First-principles data

When Pd4Hf3Si4 (space group Immm) is calculated with r2SCAN, the shear modulus is 92.9 GPa, the E is 238 GPa, the Poisson's ratio ν is 0.28, the mass per unit volume is 10.2 g/cm^3, the hydrostatic bulk modulus is 181 GPa and the A^U is 0.09.

When Ag3OsBr8 (space group C222) is calculated with r2SCAN+rVV10, the total DOS at the Fermi energy calculated with SOC is 0.41 per eV per atom.

When Ti3O5F (space group P-1) is calculated with r2SCAN+U, the energy above the convex hull is 20 meV per atom and the mass per unit volume is 4.12 g/cm^3.

When substitutional silicon on the phosphorus site in anti-bixbyite Mg3P2 (8a (0, 0, 0)) is calculated with DD-RSH-CAM, the transition level ε(3+/0) measured from the VBM is 0.75 eV, the transition level ε(3+/0) measured down from the CBM is 1.83 eV, the acceptor ionization energy (0/-) is 1.09 eV and the transition level ε(0/-) measured down from the CBM is 1.48 eV.

We ran r2SCAN+rVV10 on P-3m1 HfS2(0001) on P63mc AlN(0001)A and found that its interfacial work of separation is 1.11 J/m2, its minimum atom–atom distance between film and substrate is 1.69 Å and its interface dipole potential step ΔV is 1.32 eV.

We ran PET-OMAD-S (machine-learned potential) on Ag2GaAlO4 (space group Pmma) and found that its softest optical mode frequency at q = 0 (negative if unstable) is 40.90 cm-1, its average κ_L at 300 K is 19.94 W/m·K and its mean phonon thermal conductivity κ_ph at 300 K, excluding phonon-isotope scattering is 20.20 W/m·K.

We ran DD-RSH-CAM on substitutional aluminum on the titanium site in rutile TiO2 and found that its emission linewidth at 300 K for electron capture by the 0 charge state is 0.80 eV.

When Sn3TeSe2 (space group Pnma) (temperature: 600, bands: hse06, carriers: electrons, doping: 19) is calculated with strained cells' levels (r2SCAN, without spin-orbit coupling), the deformation potential constant E_1 for electrons is 2.9 eV.

We ran r2SCAN on PdSe2 (space group C2/c) and found that its r2SCAN-BTE phonon thermal conductivity at 300 K, maximised over all directions is 11.47 W/m·K and its lattice thermal conductivity enhancement on isotopic purification at 300 K (r2SCAN) is 4.2 %.

When amorphous Sn64Ga20Si16 oxide is calculated with r2SCAN+rVV10 (remark: a learned potential made the glass; this method failed its lab check; its conductivities tend to be low), the thermal conductivity (Allen-Feldman, 600 K) is 0.840 W/m·K.

We ran r2SCAN on the (11-21) surface of Cu15Zn8GeS24 (space group P3m1) and found that its surface energy γ is 0.60 J/m2.

When triclinic VFeO4 (space group P-1) is calculated with r2SCAN+U, the theoretical smallest direct band-gap energy E_g,dir is 2.61 eV. In experiments on it, the band gap is 2.1 eV (phase I).

We ran r2SCAN on Co3Zr2 (space group Cmce) and found that its N(E_F) is 0.72 per eV per atom.

We ran r2SCAN+rVV10 on Al2GeTe (space group I-42d) and found that its theoretical energy gap is 1.30 eV.

We ran HSE06+BSE on high-temperature BaSiO3 and found that its reflectance at 589 nm is 7.775 % and its refractive index n (λ = 589 nm) is 1.773. In the lab, BaSiO3 (P212121) shows a refractive index of 1.67.

When Al2Mg15Sr2 (space group R-3m) is calculated with r2SCAN, the volume per atom is 24.8 Å³/atom.